Sc₂AsSe (R3̄m) by DFT (r2SCAN) → interband part of Im ε(ω) at a photon energy of 3 eV 8.0, interband part of Im ε(ω) at a photon energy of 5 eV 10
SmTe3 (Cmcm) by r2SCAN+rVV10 → interband part of Im ε(ω) at a photon energy of 0.5 eV 29, interband part of Im ε(ω) at a photon energy of 0.75 eV 31, interband part of Im ε(ω) at a photon energy of 1 eV 13, interband part of Im ε(ω) at a photon energy of 1.25 eV 6.2, interband part of Im ε(ω) at a photon energy of 1.5 eV 3.9, interband part of Im ε(ω) at a photon energy of 2 eV 2.3
Sr2In3Bi2 (C2/m) by r2SCAN+rVV10 → interband part of Im ε(ω) at a photon energy of 3 eV 16, interband part of Im ε(ω) at a photon energy of 5 eV 4.6
Ca₂Co₁₂P₇ (P6̄) by DFT (r2SCAN) → interband part of Im ε(ω) at a photon energy of 3 eV 13, interband part of Im ε(ω) at a photon energy of 5 eV 7.4
La₄Pd₁₂Ge (Im3̄m) by DFT (r2SCAN) → interband part of Im ε(ω) at a photon energy of 0.5 eV 44, interband part of Im ε(ω) at a photon energy of 0.75 eV 21, interband part of Im ε(ω) at a photon energy of 1 eV 19, interband part of Im ε(ω) at a photon energy of 1.25 eV 22, interband part of Im ε(ω) at a photon energy of 1.5 eV 17, interband part of Im ε(ω) at a photon energy of 2 eV 15
ScZr₂GaC (P4/mmm) by DFT (r2SCAN) → interband part of Im ε(ω) at a photon energy of 3 eV 21, interband part of Im ε(ω) at a photon energy of 5 eV 11
Y₈PtIn₂ (C2/m) by DFT (r2SCAN) → interband part of Im ε(ω) at a photon energy of 3 eV 9.4, interband part of Im ε(ω) at a photon energy of 5 eV 5.5
ZrTaMo₂ (Imm2) by DFT (r2SCAN) → interband part of Im ε(ω) at a photon energy of 0.5 eV 89, interband part of Im ε(ω) at a photon energy of 0.75 eV 51, interband part of Im ε(ω) at a photon energy of 1 eV 37, interband part of Im ε(ω) at a photon energy of 1.25 eV 31, interband part of Im ε(ω) at a photon energy of 1.5 eV 30, interband part of Im ε(ω) at a photon energy of 2 eV 27
Sc6ZnGa5 (Cmmm) by DFT (r2SCAN) → interband part of Im ε(ω) at a photon energy of 0.5 eV 7.3, interband part of Im ε(ω) at a photon energy of 0.75 eV 13, interband part of Im ε(ω) at a photon energy of 1 eV 16, interband part of Im ε(ω) at a photon energy of 1.25 eV 36, interband part of Im ε(ω) at a photon energy of 1.5 eV 39, interband part of Im ε(ω) at a photon energy of 2 eV 27
ZrFe4P12 (Im-3) by DFT (r2SCAN) → interband part of Im ε(ω) at a photon energy of 0.5 eV 0.39, interband part of Im ε(ω) at a photon energy of 0.75 eV 3.1, interband part of Im ε(ω) at a photon energy of 1 eV 28, interband part of Im ε(ω) at a photon energy of 1.25 eV 22, interband part of Im ε(ω) at a photon energy of 1.5 eV 14, interband part of Im ε(ω) at a photon energy of 2 eV 16
CaRuIn₄ (Cmcm) by DFT (r2SCAN) → interband part of Im ε(ω) at a photon energy of 0.5 eV 101, interband part of Im ε(ω) at a photon energy of 0.75 eV 58, interband part of Im ε(ω) at a photon energy of 1 eV 42, interband part of Im ε(ω) at a photon energy of 1.25 eV 29, interband part of Im ε(ω) at a photon energy of 1.5 eV 22, interband part of Im ε(ω) at a photon energy of 2 eV 18
CaHgSn (P6₃/mmc) by DFT (r2SCAN) → interband part of Im ε(ω) at a photon energy of 0.5 eV 11, interband part of Im ε(ω) at a photon energy of 0.75 eV 12, interband part of Im ε(ω) at a photon energy of 1 eV 54, interband part of Im ε(ω) at a photon energy of 1.25 eV 42, interband part of Im ε(ω) at a photon energy of 1.5 eV 24, interband part of Im ε(ω) at a photon energy of 2 eV 32
BaPdZnGa2 (I-4m2) by DFT (r2SCAN) → interband part of Im ε(ω) at a photon energy of 0.5 eV 47, interband part of Im ε(ω) at a photon energy of 0.75 eV 39, interband part of Im ε(ω) at a photon energy of 1 eV 30, interband part of Im ε(ω) at a photon energy of 1.25 eV 25, interband part of Im ε(ω) at a photon energy of 1.5 eV 27, interband part of Im ε(ω) at a photon energy of 2 eV 14
LaYPt₄Ge₄ (P4mm) by DFT (r2SCAN) → interband part of Im ε(ω) at a photon energy of 3 eV 9.1, interband part of Im ε(ω) at a photon energy of 5 eV 8.1
Ca₃Zn₄Ge₄ (Immm) by DFT (r2SCAN) → interband part of Im ε(ω) at a photon energy of 0.5 eV 13, interband part of Im ε(ω) at a photon energy of 0.75 eV 13, interband part of Im ε(ω) at a photon energy of 1 eV 11, interband part of Im ε(ω) at a photon energy of 1.25 eV 11, interband part of Im ε(ω) at a photon energy of 1.5 eV 9.9, interband part of Im ε(ω) at a photon energy of 2 eV 17
MgGa₂Ge (P4/mmm) by DFT (r2SCAN) → interband part of Im ε(ω) at a photon energy of 0.5 eV 74, interband part of Im ε(ω) at a photon energy of 0.75 eV 58, interband part of Im ε(ω) at a photon energy of 1 eV 59, interband part of Im ε(ω) at a photon energy of 1.25 eV 53, interband part of Im ε(ω) at a photon energy of 1.5 eV 33, interband part of Im ε(ω) at a photon energy of 2 eV 20
Ga₂BiAs (I4̄2d) by r2SCAN+rVV10 → interband part of Im ε(ω) at a photon energy of 0.5 eV 3.1, interband part of Im ε(ω) at a photon energy of 0.75 eV 3.2, interband part of Im ε(ω) at a photon energy of 1 eV 3.6, interband part of Im ε(ω) at a photon energy of 1.25 eV 4.8, interband part of Im ε(ω) at a photon energy of 1.5 eV 13, interband part of Im ε(ω) at a photon energy of 2 eV 17
HfRhIrIn (I4̄m2) by DFT (r2SCAN) → interband part of Im ε(ω) at a photon energy of 0.5 eV 19, interband part of Im ε(ω) at a photon energy of 0.75 eV 14, interband part of Im ε(ω) at a photon energy of 1 eV 15, interband part of Im ε(ω) at a photon energy of 1.25 eV 14, interband part of Im ε(ω) at a photon energy of 1.5 eV 15, interband part of Im ε(ω) at a photon energy of 2 eV 20
La₃Ru₂Sn₃ (C2/m) by DFT (r2SCAN) → interband part of Im ε(ω) at a photon energy of 3 eV 15, interband part of Im ε(ω) at a photon energy of 5 eV 8.9
Sr₄Ag₃Al (Pmm2) by DFT (r2SCAN) → interband part of Im ε(ω) at a photon energy of 3 eV 4.5, interband part of Im ε(ω) at a photon energy of 5 eV 3.1
YSnGe2 (P4/mmm) by DFT (r2SCAN) → interband part of Im ε(ω) at a photon energy of 3 eV 14, interband part of Im ε(ω) at a photon energy of 5 eV 6.5
Pt₆InSn (P4/mmm) by DFT (r2SCAN) → interband part of Im ε(ω) at a photon energy of 3 eV 16, interband part of Im ε(ω) at a photon energy of 5 eV 6.8
Ti₅ZnIn₄ (P4/mmm) by DFT (r2SCAN) → interband part of Im ε(ω) at a photon energy of 3 eV 11, interband part of Im ε(ω) at a photon energy of 5 eV 17
Sc₃Mg₂Pd₂ (C2/m) by DFT (r2SCAN) → interband part of Im ε(ω) at a photon energy of 3 eV 8.6, interband part of Im ε(ω) at a photon energy of 5 eV 7.6